compound & symmetry & theory & result \\
\hline
W2Nb2C3 & C2/m & DFT (r2SCAN) & volume of the conventional unit cell 166.2 Å³; number of formula units Z 2 \\
tetragonal FrCsPtH$_{2}$ (francium cesium platinum hydride) & No. 107 & SCAN+rVV10 & volume of the conventional unit cell (Z = 2) 258.3 Å³; volume per atom 25.83 Å³ \\
tetragonal Bi2TiAlO6 & P4/mmm & DFT (PBEsol) & volume of the conventional unit cell (Z = 1) 115.0 Å³ \\
trigonal BiGa$_{3}$PSb & No. 156 & DFT (PBE) & volume of the conventional unit cell 170.5 Å³; number of formula units Z 1 \\
orthorhombic BrClN$_{2}$Ti$_{2}$ & No. 25 & PET-MAD-S 1.6+D3(BJ) (machine-learned potential) & volume of the conventional unit cell 104.3 Å³; number of formula units Z 1 \\
orthorhombic PdIrTe$_{3}$ (palladium iridium telluride) & No. 36 & PET-OMat-S (machine-learned potential) & volume of the conventional unit cell 475.1 Å³; number of atoms in the cell 20; volume per atom 23.75 Å³ \\
orthorhombic Ni-Ag compound NiAg & No. 65 & DFT (PBEsol) & volume of the conventional unit cell 54.71 Å³; number of formula units Z 2 \\
HT-GePtTi & - & r2SCAN+SOC & volume of the conventional unit cell 186.4 Å³; number of formula units Z 4 \\
rhombohedral CdSeTe$_{4}$Zn$_{4}$ & No. 166 & MACE-MPA-0 (machine-learned potential) & volume of the conventional unit cell (hexagonal axes) 717.6 Å³; number of atoms in the cell 30 \\
orthorhombic CsBaTaO$_{4}$ (cesium barium tantalum oxide) & No. 62 & HSEsol & volume of the conventional unit cell 544.9 Å³; number of formula units Z 4; volume per atom 19.46 Å³ \\
trigonal Ti-Ta-Mo-Ru compound TiTaMoRu$_{3}$ & No. 156 & DFT (r2SCAN) & volume of the conventional unit cell (Z = 1) 89.98 Å³ \\
cubic krypton (Kr) & No. 229 & vdW-DF3-opt1 & volume of the conventional unit cell (2 atoms) 86.06 Å³ \\
tetragonal Co-Ni compound CoNi$_{4}$ & No. 87 & DFT (PBEsol) & volume of the conventional unit cell (10 atoms) 103.8 Å³ \\
rhombohedral B$_{2}$BaHfO$_{6}$ & No. 148 & r2SCAN+rVV10 & volume of the conventional unit cell (hexagonal axes, Z = 3) 384.6 Å³; volume per atom 12.82 Å³ \\
stannite-type silver zinc tin sulfide & - & hybrid DFT (HSE06) & volume of the conventional unit cell 370.9 Å³; number of formula units Z 2 \\
alpha-silver gallium oxide & No. 166 & DFT (LDA) & volume of the conventional unit cell (hexagonal axes, 12 atoms) 138.5 Å³ \\
hexagonal Mg$_{3}$CdO$_{4}$ (magnesium cadmium oxide) & No. 187 & AM05 & volume of the conventional unit cell 101.2 Å³; number of formula units Z 1 \\
orthorhombic Mo-Pd compound MoPd & No. 51 & MACE-MPA-0 (machine-learned potential) & volume of the conventional unit cell (4 atoms) 61.04 Å³ \\
monoclinic Lu$_{12}$CoTa$_{3}$O$_{28}$ (lutetium cobalt tantalum oxide) & No. 5 & PBE0 & volume of the conventional unit cell 1108 Å³; number of atoms in the cell 88; volume per atom 12.59 Å³ \\
tetragonal GaAl$_{3}$As$_{4}$ (gallium aluminum arsenide) & No. 121 & r2SCAN+rVV10 & volume of the conventional unit cell 362.9 Å³; number of atoms in the cell 16; volume per atom 22.68 Å³ \\
orthorhombic CaLi$_{4}$P$_{2}$ (calcium lithium phosphide) & No. 65 & rev-vdW-DF2 & volume of the conventional unit cell 249.0 Å³; number of atoms in the cell 14 \\
AgVF6 & P21/c & DFT (r2SCAN) & volume of the conventional unit cell (16 atoms) 230.4 Å³ \\
CsHS & I4/m & PET-OMAD-S (machine-learned potential) & volume of the conventional unit cell 584.3 Å³; number of formula units Z 8; volume per atom 24.35 Å³ \\
orthorhombic NiCoIrSi$_{6}$ (nickel cobalt iridium silicide) & No. 44 & MACE-MPA-0 (machine-learned potential) & volume of the conventional unit cell 251.2 Å³; number of formula units Z 2 \\
AuAgPb3 & C2 & DFT (PBEsol) & volume of the conventional unit cell (20 atoms) 501.6 Å³ \\
orthorhombic Ta$_{2}$NbSi$_{6}$ (tantalum niobium silicide) & No. 21 & DFT (PBE) & volume of the conventional unit cell 264.3 Å³; number of formula units Z 2 \\
NaAgO & I4/mmm & PBE+D3(BJ) & volume of the conventional unit cell 412.1 Å³; number of formula units Z 8 \\
trigonal AgAuTe$_{2}$ (silver gold telluride) & No. 156 & HSEsol+SOC & volume of the conventional unit cell (Z = 1) 115.3 Å³ \\
tetragonal Ti-V-Pd compound Ti$_{4}$VPd$_{3}$ & No. 123 & PET-MAD-S 1.6 (machine-learned potential) & volume of the conventional unit cell 122.9 Å³; number of atoms in the cell 8; volume per atom 15.37 Å³ \\
rhombohedral AlBNP & No. 160 & r2SCAN+rVV10 & volume of the conventional unit cell (hexagonal axes, Z = 3) 137.4 Å³ \\
tetragonal Fe$_{4}$IrMnSi$_{2}$ (iron iridium manganese silicide) & No. 115 & PET-OMat-S (machine-learned potential) & volume of the conventional unit cell 93.17 Å³; number of atoms in the cell 8 \\
TiAg2In & F-43m & DFT (PBEsol) & volume of the conventional unit cell (16 atoms) 280.8 Å³ \\